Sc$_2$NiCu (Pm$\bar{3}$m)
functional: r2SCAN, harmonic
ratio of the lowest phonon gap's upper edge to its lower (1 if there is no gap) by r2SCAN: 1
zero-point energy by r2SCAN: 28.2 meV per atom
vibrational entropy at 298 K by r2SCAN: 143.2 J/(mol K)

VSbSe3 (Pnma)
functional: r2SCAN+rVV10
vibrational entropy (50 K): 24.5 J/(mol K)
vibrational entropy (100 K): 68.0 J/(mol K)
vibrational entropy (200 K): 136.5 J/(mol K)
vibrational entropy (298 K): 182.5 J/(mol K)
vibrational entropy (600 K): 267.0 J/(mol K)
vibrational entropy (1000 K): 330.5 J/(mol K)

ordered Hf$_{0.5}$Ti$_{1.5}$N (Amm2)
functional: DFT-r2SCAN
energy above hull: 30 meV/atom
cohesive energy: 6.40 eV/atom
states at Fermi level: 0.45 per eV per atom
unenhanced Sommerfeld coefficient: 3.21 mJ/(mol K²)
density: 7.42 g/cm³
formation energy with spin-orbit coupling: -1.406 eV/atom

a-Ta-N-B (28 at.% N and 22 at.% B, balance Ta)
functional: DFT-r2SCAN
remark: a learned potential made the glass
states at Fermi level: 0.31 per eV per atom
bare Sommerfeld coefficient: 0.88 ×10⁻⁴ k_B/K per atom

Pd15InSn4 (P4/mmm)
functional: DFT-r2SCAN
energy above hull: 8 meV/atom
cohesive energy: 4.34 eV/atom
states at Fermi level: 0.46 per eV per atom
unenhanced Sommerfeld coefficient: 21.8 mJ/(mol K²)
density: 11.33 g/cm³
formation energy with spin-orbit coupling: -0.489 eV/atom

BiO$_2$ (bismuth dioxide) (C2/c)
functional: DFT-r2SCAN
vibrational entropy (50 K): 0.32 k_B per atom
vibrational entropy (100 K): 0.94 k_B per atom
vibrational entropy (200 K): 2.07 k_B per atom
vibrational entropy (298 K): 2.97 k_B per atom
vibrational entropy (600 K): 4.83 k_B per atom
vibrational entropy (1000 K): 6.31 k_B per atom

Ag$_2$HfTe$_3$ (C2/m)
functional: r2SCAN, harmonic
ratio of the lowest phonon gap's upper edge to its lower (1 if there is no gap) by r2SCAN: 1.05
zero-point energy by r2SCAN: 18.9 meV per atom
vibrational entropy at 298 K by r2SCAN: 276.0 J/(mol K)

ZnCoFe$_4$O$_8$ (F$\bar{4}$3m)
functional: r2SCAN+U
vibrational entropy (50 K): 10 J/(mol K)
vibrational entropy (100 K): 49 J/(mol K)
vibrational entropy (200 K): 154 J/(mol K)
vibrational entropy (298 K): 251 J/(mol K)
vibrational entropy (600 K): 463 J/(mol K)
vibrational entropy (1000 K): 634 J/(mol K)